Simulation summary

formula; space group; case; theory; remark; result
P-3m1 magnesium antimonide (0001) covered by I4/mcm pentavanadium trisilicide (110); -; -; r²SCAN+rVV10; this method failed a lab check: work of separation; interface separation energy 2.03 J m⁻²
KBiMgIrO6; R3; -; HSE06; the magnetic order is undecided; magnetic moment per atom 0.00 μB/atom
Gd3BiO3; No. 12; -; r²SCAN; -; calculated bandgap 0.59 eV
Ba4YNp3O12; C2/m; 237Np Mössbauer spectrum; r²SCAN; -; ⟨δ⟩ relative to NpAl2 -20 mm/s
Ra2AcAg5S6; No. 12; -; r²SCAN+rVV10; -; "number of electrons in occupied 4d states per Ag atom 9.8; Ag 4d-band center vs. VBM (occupied states) -3.56 eV; number of electrons in occupied 6d states per Ac atom 2.0; number of electrons in occupied 5f states per Ac atom 0.5; Ac 5f-band center vs. VBM (occupied states) -2.42 eV; number of electrons in occupied 3p states per S atom 5.0"
KBe2(BO3)F2; No. 155; conduction-band electrons; r²SCAN + spin-orbit coupling; -; "maximum PF/τ at 300 K 3.2 ×10¹⁰ W/(m K² s); maximum PF/τ at 600 K 9.0 ×10¹⁰ W/(m K² s); maximum PF/τ at 900 K 16 ×10¹⁰ W/(m K² s)"
Rb5AgC2O6F2; No. 6; -; PBEsol; -; "lowest optical phonon frequency at Γ (imaginary shown as negative) -72.36 cm^-1; mean high-frequency relative permittivity 2.563; direction-averaged n(0) 1.601"
Cr2Ni5Ru; No. 71; -; r²SCAN; -; "CIE L* 84; a* coordinate in CIELAB color space 0.00; CIELAB b* 0.00; C* value in CIELAB color space 0.00"
YGa(001) slab; No. 63; YGa-terminated, with YGa beneath; r²SCAN; -; isotropic surface stress f (tensile positive) 1.0 N/m
Zn3SnS4; No. 123; -; PBEsol; -; lowest optical phonon frequency at Γ (imaginary shown as negative) -89.74 cm^-1
ZnBe2O3; I-4m2; temperature: 300; Boltzmann equation in r²SCAN; -; "average κ_L (r2SCAN, 300 K) 46.6 W/mK; 300 K lattice thermal conductivity (LTC) in the lowest-κ direction from r2SCAN Boltzmann transport calculations 27.12 W/mK; r2SCAN Boltzmann-transport lattice thermal conductivity anisotropy (highest/lowest direction) at 300 K 2.08; mean ratio of phonon line width to phonon frequency at 300 K (DFT-BTE, r2SCAN) 0.62 %; proportion of κ_L due to wave-like phonon tunnelling at 300 K (Boltzmann equation, r2SCAN) 0.41 %"
MgGaF5; No. 20; F-site O, 4a (0.66, 0, 0); r²SCAN with HSE06 band edges; -; "charge-state transition level (1+/0) referenced to the VBM 1.80 eV; charge-state transition level (1+/0) under the CBM 6.53 eV; charge-state transition level (0/1−) referenced to the VBM 4.41 eV; charge-state transition level (0/1−) under the CBM 3.93 eV"
ZrMoC; No. 157; with the lattice vectors of TiMoC; HSE06; -; mean density of states in a window of roughly ±0.2 eV centred on E_F 0.393 states/eV per atom
ordered Sr0.8Ca0.2Se; No. 139; -; r²SCAN+rVV10; -; "modulus of rigidity 31.8 GPa; E 78.1 GPa; Poisson ratio 0.23; ρ_calc 4.42 g cm⁻³; modulus of hydrostatic compression 47.8 GPa; A_U 0.64"
Hg12Sn; Im-3; -; r²SCAN+rVV10; -; formation energy from the elements 0.03 eV atom⁻¹
Ni2PdS4; No. 65; under 12 GPa; HSE06; -; lowest optical phonon frequency at Γ (imaginary shown as negative) -70.03 cm^-1